Calculated properties

- NiFe2Ru (P4/mmm): PBEsol (remark: another spin order may be lower) total spin moment 5.10 μB per formula unit
- calcite (calcium carbonate): r²SCAN total spin moment 0.00 μB per formula unit
- Ti6C5H (C2/m): r²SCAN total spin moment 0.00 μB per formula unit
- TiZnAl (Cmmm): r²SCAN total spin moment 0.00 μB per formula unit
- CrHfCN (P21/c): HSE06 (remark: another spin order may be lower) total spin moment 2.89 μB per formula unit
- AgLa2Si3 (P-6m2): r²SCAN total spin moment 0.00 μB per formula unit
- ThBi3 (Pm-3m): r2SCAN+rVV10 total spin moment 0.00 μB per formula unit
- TaSc2N3 (P63/mmc): r²SCAN total spin moment 0.00 μB per formula unit
- Cr2NiS4 (Fd-3m): PBEsol (remark: doubtful) total spin moment 4.18 μB per formula unit
- RhYB2O6 (P-1): r²SCAN total spin moment 0.00 μB per formula unit
- WVTe4 (Amm2): HSE06 (remark: another spin order may be lower) total spin moment 1.00 μB per formula unit
- Sm4Si2O7Se3 (I41/amd): r2SCANh (remark: 4f moments left out) total spin moment 0.00 μB per formula unit